1. NiRu [P4/mmm]: PBEsol lowest optical-branch frequency at the BZ center (negative for an imaginary mode) 185.0 cm-1
2. CdLa3O [Pm-3m]: SG4 lowest optical-branch frequency at the BZ center (negative for an imaginary mode) 71.18 cm-1
3. Zr2Mo3Ir [R-3m], under +3% shear between [11-20] and [1-100]: PBEsol lowest optical-branch frequency at the BZ center (negative for an imaginary mode) 105.1 cm-1
4. Y2TeSeF2 [C2/m]: PBEsol lowest optical-branch frequency at the BZ center (negative for an imaginary mode) 32.15 cm-1
5. Sc2InGaN4 [R3m]: PBEsol lowest optical-branch frequency at the BZ center (negative for an imaginary mode) 104.9 cm-1, lattice thermal conductivity perpendicular to the c axis at 300 K 6.856 W m-1 K-1
6. Na2CuBi [Cmcm]: r2SCAN lowest optical-branch frequency at the BZ center (negative for an imaginary mode) 49.39 cm-1
7. TaMoGe2Si2 [C2/m]: PBEsol lowest optical-branch frequency at the BZ center (negative for an imaginary mode) 145.5 cm-1, electron-phonon coupling parameter 0.234, electron mean free path λ (300 K) 11.16 nm
8. ThOHI [R-3m]: MACE-MPA-0+D3(BJ) (machine-learned potential) lowest optical-branch frequency at the BZ center (negative for an imaginary mode) 40.56 cm-1